InGaS2 [R3m] was studied in PBE+D3(BJ), where its cell volume (hexagonal axes) equals 284.6 Å³, its number of atoms in the cell equals 12 and its volume per atom equals 23.72 Å³. AgCrTe2 [R-3m, #166] was studied in r²SCAN, where its volume of the unit cell (hexagonal axes, Z = 3) equals 346.0 Å³ and its volume per atom equals 28.84 Å³. Sc6Co3As2P [C2, #5] was studied in vdW-DF3-opt2, where its unit cell volume (24 atoms) equals 402.5 Å³ and its volume per atom equals 16.77 Å³. Within r2SCAN+rVV10, Rb2CuTaTe4 [Fddd] is found to have a conventional cell volume (Z = 8) of 2318 Å³ and a volume per atom of 36.22 Å³. TlInN2 [Cm, #8] was studied in GGA-PBEsol, where its unit cell volume (Z = 4) equals 260.8 Å³. Within GGA-PBEsol, Cs3Ag2I [P4/mmm] is found to have a unit cell volume (Z = 1) of 255.0 Å³. Within optPBE-vdW, Ti4RuAu [P4/mmm, #123] is found to have a unit-cell volume (Z = 1) of 98.17 Å³ and a volume per atom of 16.36 Å³. Within r2SCAN+rVV10, TaNi2Se2S [P21/m, #11] is found to have a unit-cell volume (12 atoms) of 222.7 Å³. ZnAl2Te4 [P-42m, #111] was studied in PET-OMAD-S (machine-learned potential), where its unit-cell volume equals 208.1 Å³ and its number of formula units Z equals 1. Hf3VP4 [P3m1] was studied in r²SCAN (remark: doubtful), where its cell volume equals 138.0 Å³ and its number of formula units Z equals 1. rutile ZnF2 [P42/mnm, #136] was studied in r2SCAN+rVV10, where its unit cell volume (6 atoms) equals 68.40 Å³. NaZnAuO2 [P4/nmm, #129] was studied in HSE, where its volume of the conventional unit cell equals 172.2 Å³, its number of atoms in the cell equals 10 and its volume per atom equals 17.22 Å³. Within optB88-vdW, rock salt ThN [Fm-3m, #225] is found to have a unit cell volume of 138.9 Å³, a number of atoms in the cell of 8 and a volume per atom of 17.36 Å³. C14 ZrAl2 was studied in HSEsol, where its unit cell volume equals 207.1 Å³ and its number of formula units Z equals 4. Within MACE-MPA-0 (machine-learned potential), TaLi2 [Cmmm, #65] is found to have a volume of the conventional unit cell (12 atoms) of 205.9 Å³. rock salt GeSe was studied in GGA-PBEsol, where its volume of the conventional unit cell equals 171.7 Å³ and its number of formula units Z equals 4. Within PET-OMat-S (machine-learned potential), CaLaAuGa [F-43m, #216] is found to have a unit cell volume of 415.0 Å³, a number of atoms in the cell of 16 and a volume per atom of 25.94 Å³. ScWN [P4/nmm, #129] was studied in r²SCAN, where its conventional cell volume equals 79.62 Å³ and its number of formula units Z equals 2. Ti5Mn4 [I4/mmm, #139] was studied in GGA-PBEsol, where its volume of the conventional unit cell equals 238.3 Å³, its number of formula units Z equals 2 and its volume per atom equals 13.24 Å³. Within r²SCAN, CuFe5O8 [F-43m, #216] is found to have a cell volume V (Z = 4) of 591.4 Å³. ordered GaSe0.5S0.5 [P3m1, #156] was studied in MACE-MPA-0+D3(BJ) (machine-learned potential), where its volume of the conventional unit cell (8 atoms) equals 187.1 Å³. Within HSE, Bi3SbS6 [P21/m, #11] is found to have a unit cell volume (20 atoms) of 542.2 Å³. MgAg2GeTe4 [I-42m, #121] was studied in SCAN, where its unit cell volume equals 502.4 Å³ and its number of atoms in the cell equals 16. CrSeCl [R3m, #160] was studied in r²SCAN, where its volume of the conventional unit cell (hexagonal axes) equals 791.3 Å³, its number of formula units Z equals 12 and its volume per atom equals 21.98 Å³.